crystal  space group  method  total magnetic moment [μB/formula unit]
Hg5Se  C2/m  r²SCAN+rVV10  0.00
Na2ZnS2  Ibam  r²SCAN+rVV10  0.00